Simulation summary

compound  symmetry  theory  result
Si3GeO8  #156  r2SCAN+D3(BJ)  volume of the conventional unit cell 212.6 Å³; number of formula units Z 1
CaPtGeSi2  I4mm  DFT-PBEsol  volume of the conventional unit cell (10 atoms) 181.2 Å³